corundum-type indium sesquioxide, [1-100], [0001] shear strain component = +3%; r2SCAN+D3(BJ); total (electronic + ionic) dielectric constant: 12.0
CsLaO2 [R-3m]; r²SCAN; total (electronic + ionic) dielectric constant: 22.8
Sn3SiC4 [P-43m]; PBEsol; total (electronic + ionic) dielectric constant: 13.2
La2GeI2 [R-3m, no. 166]; r2SCAN+D4; total (electronic + ionic) dielectric constant: 24.8